Computed values

cubic VZn3 [Pm-3m] was studied in DFT-r2SCAN, where its unit cell volume equals 54.31 Å³ and its number of atoms in the cell equals 4.